DFT results

## PdIn2 [I4/mcm, No. 140]
HSE06 results
unit cell volume: 247.7 Å³
number of atoms in the cell: 12

## Mo2TeSe3 [C2/m]
BEEF-vdW results
unit cell volume: 566.5 Å³
number of atoms in the cell: 24

## AuSbP2 [I-42d, No. 122]
r2SCAN results
unit cell volume: 381.1 Å³
number of atoms in the cell: 16

## Ni8Pd2Cu [P-1]
r2SCAN results
volume of the conventional unit cell: 126.4 Å³
number of formula units Z: 1

## pyrochlore-type lanthanum zirconate
PBE0 results
unit cell volume: 1254 Å³
number of formula units Z: 8
volume per atom: 14.25 Å³

## Ti2ZnGe [I4/mmm, No. 139]
mBEEF results
unit-cell volume: 120.8 Å³
number of formula units Z: 2
volume per atom: 15.10 Å³

## WSTe [P-3m1]
PET-MAD-S 1.6+D3(BJ) (machine-learned potential) results
cell volume V: 129.0 Å³
number of atoms in the cell: 6
volume per atom: 21.50 Å³

## Ag2CaNI [P4/mmm, No. 123]
PET-MAD-S 1.6 (machine-learned potential) results
unit cell volume (Z = 1): 102.1 Å³

## Cd2Sn2HgTe5 [P1, No. 1]
PBEsol results
unit cell volume: 284.1 Å³
number of formula units Z: 1

## HgIn [P-3m1, No. 164]
r2SCAN+rVV10 results
volume of the conventional unit cell: 149.9 Å³
number of formula units Z: 3

## CoNiGe4 [P4/mmm, No. 123]
PET-OMat-S (machine-learned potential) results
cell volume V: 91.50 Å³
number of atoms in the cell: 6

## Nb2IrGe2 [P4/mbm, No. 127]
r2SCAN results
unit cell volume: 161.5 Å³
number of atoms in the cell: 10

## Sr2YScPt4Zn2 [C222]
LDA results
unit cell volume: 417.6 Å³
number of formula units Z: 2

## In2BAlN4 [I-4, No. 82]
r2SCAN results
cell volume (Z = 2): 178.4 Å³

## V2O3F3 [P1, No. 1]
r2SCAN+U results
volume of the unit cell: 252.2 Å³
number of atoms in the cell: 16
volume per atom: 15.76 Å³

## platinum
LDA results
unit cell volume (4 atoms): 58.80 Å³